Simulation summary

At the r2SCAN meta-GGA level, PdPt6Sb (P4/mmm) shows a maximum ρλ over the transport axes of 9.28 ×10⁻¹⁶ Ω m².

At the r2SCAN meta-GGA level, orthorhombic Sc<sub>4</sub>As<sub>3</sub>Te (Cmmm) shows an average Bader volume of Sc of 11.4 Å³, an average Bader volume of As of 31.0 Å³ and an average Bader volume of Te of 34.9 Å³.

According to r²SCAN+rVV10, monoclinic potassium beryllium tin chloride KBeSnCl<sub>5</sub> (C2/c) has a principal component of the electric field gradient at the potassium site of 2.14 ×10²¹ V/m², an asymmetry parameter η of the K EFG tensor of 0.98, a modulus of the potassium nuclear quadrupole coupling e²Qq/h of 3.11 MHz, a max. NQR freq. (K) of 1.79 MHz, a principal component of the electric field gradient at the beryllium site of -0.032 ×10²¹ V/m² and an asymmetry parameter η of the Be EFG tensor of 0.70.

According to PET-MAD-S 1.6 (machine-learned potential), orthorhombic HgAg<sub>2</sub>GeSe<sub>2</sub>Te<sub>2</sub> (Fmm2) has an atomic volume of 29.5 Å³/atom.

At the r2SCAN meta-GGA level, orthorhombic manganese iron phosphide MnFeP<sub>2</sub> (Pmc2<sub>1</sub>) shows a site magnetic moment (max.) of 2.03 μB, a magnetisation μ<sub>0M</sub> of 0.00 T, a modulus of the electron spin polarization P(E<sub>F</sub>) of 0.00 % and an energy change from FM to the most stable non-FM ordering of -63 meV per magnetic atom.

At the r2SCAN meta-GGA level, tetragonal iron nickel arsenide FeNi<sub>6</sub>As (P4/mmm) shows a relative change in magnetic moment per unit volumetric strain, (dM/M)/(dV/V) of 1.28 and a B of 196 GPa.

According to r2SCAN meta-GGA, cubic erbium gold antimonide Er<sub>3</sub>Au<sub>3</sub>Sb<sub>4</sub> (I-43d) has an atomic volume of 23.8 Å³/atom.

According to r2SCAN meta-GGA, tetragonal La<sub>2</sub>CoIn<sub>8</sub> intermetallic (P4/mmm) has an incompressibility of 59 GPa.

According to r²SCAN+U, trigonal chromium vanadium oxide Cr<sub>4</sub>V<sub>2</sub>O<sub>9</sub> (P-3c1) has a distance between the nearest chromium and oxygen atoms of 1.97 Å and a distance between the nearest vanadium and oxygen atoms of 1.97 Å.

At the r2SCAN meta-GGA level, Y3RhIn5 (P-62m) shows a λ<sub>ep</sub> of 0.20, a relative contribution of the three lowest phonon branches to λ of 15 %, a superconducting transition temperature of 0.00 K, a superconducting critical temperature T<sub>c</sub> (anisotropic calculation) of 0.00 K, a phonon-enhanced Sommerfeld coefficient of 7.7 mJ/(K² mol of formula units) and a N_↑(E<sub>F</sub>) + N_↓(E<sub>F</sub>) of 0.30 per eV per atom.

According to PBE0, a complex of an Al substitutional on Si and an As substitutional on Si in α-quartz silica has a charge-state transition level (+/0) referenced to the VBM of 0.82 eV and a charge-state transition level (0/2-) referenced to the VBM of 5.91 eV.

According to r²SCAN+U, V2O3F (Imma) has an rms displacement of F along the a axis at 298 K of 0.073 Å, an rms displacement u<sub>rms</sub> of F along [010] at T = 298 K of 0.098 Å and a root-mean-square displacement of fluorine along the c axis at 298 K of 0.081 Å.

At the r2SCAN meta-GGA level, monoclinic rhodium iridium telluride Rh<sub>2</sub>IrTe<sub>6</sub> (C2/m) (remark: metallic, and in good metals electrons carry most of the heat) shows a bulk modulus divided by modulus of rigidity of 1.83, a longitudinal sound velocity v<sub>L</sub> of 4.17 km s⁻¹, a sound velocity v<sub>T</sub> (shear mode) of 2.34 km s⁻¹, an average speed of sound of 2.60 km s⁻¹, a Θ<sub>D</sub> of 268 K and a minimum phonon thermal conductivity of 0.59 W/m·K.

At the r²SCAN+rVV10 level, Ba2MgSbAs (Cmc21) shows a vib. free energy (50 K) of 21 meV atom⁻¹, a vib. free energy (100 K) of 14 meV atom⁻¹, a vib. free energy (200 K) of -14 meV atom⁻¹, a vib. free energy (298 K) of -53 meV atom⁻¹, a vib. free energy (600 K) of -217 meV atom⁻¹ and a vib. free energy (1000 K) of -494 meV atom⁻¹.

According to r²SCAN+rVV10, amorphous In2O3 (remark: a learned potential made the glass) has a density of 7.04 g/cc.

According to r2SCAN meta-GGA, tetragonal barium silver mercury oxide BaAg<sub>2</sub>Hg<sub>2</sub>O<sub>4</sub> (P4/nbm) has a root-mean-square displacement of Ag along one axis at 0 K of 0.049 Å, a root-mean-square displacement of Ba along one axis at 0 K of 0.040 Å, a root-mean-square displacement of Hg along one axis at 0 K of 0.036 Å and a root-mean-square displacement of O along one axis at 0 K of 0.064 Å.

According to r²SCAN+rVV10, rhombohedral gallium selenide Ga<sub>5</sub>Se<sub>7</sub> (R-3) has a G of 19 GPa and a modulus of elasticity of 49 GPa.

At the HSE06 + SOC level, electron carriers in monoclinic Sn<sub>3</sub>O<sub>4</sub> (tritin tetroxide) (P2<sub>1</sub>/c) shows a maximum PF/τ at 300 K of 7.3 ×10¹⁰ W/(m K² s), a maximum PF/τ at 600 K of 18 ×10¹⁰ W/(m K² s) and a maximum PF/τ at 900 K of 29 ×10¹⁰ W/(m K² s).

According to r²SCAN, without spin-orbit coupling, over all directions, MgC2 (P42/mnm) has an electron band mass of 0.44 m₀.

At the r²SCAN+rVV10 level, monoclinic cesium rhenium sulfide Cs<sub>4</sub>Re<sub>6</sub>S<sub>13</sub> (C2/c) shows a closest S–S contact distance of 2.10 Å, a distance between the nearest rhenium and sulfur atoms of 2.38 Å and a distance between the nearest cesium and sulfur atoms of 3.27 Å.

According to HSEsol, a Co substitutional on Ni in tetragonal NiCu<sub>2</sub>AsS<sub>4</sub> (I-42m) (1 in 4) (remark: doubtful) has a net spin magnetic moment per cell of 1.314 μB and a maximum local spin moment of 2.173 μB.

According to r2SCAN meta-GGA, the (001) surface of TiAsSe (Immm) (ending in Se over Ti) has a scalar surface stress ½ Tr f (positive if tensile) of 0.9 N/m.

According to r2SCAN meta-GGA, monoclinic La<sub>2</sub>N<sub>2</sub>Se (C2/c) (at 600 K) has a frequency at 50% cumulative lattice thermal conductivity of 55 cm-1 and a frequency at 90% cumulative lattice thermal conductivity of 205 cm-1.

According to DD-RSH-CAM, O on N's site in LiN3 (C2/m) (site 4i at 0.38 0 0.26) has a charge-state transition level (+/0) referenced to the VBM of 2.84 eV, a donor ionization energy (+/0) of 4.19 eV, an acceptor ionization energy (0/-) of 3.47 eV, a charge-state transition level (0/-) under the CBM of 3.56 eV, a charge-state transition level (-/2-) referenced to the VBM of 5.67 eV and a charge-state transition level (-/2-) under the CBM of 1.36 eV.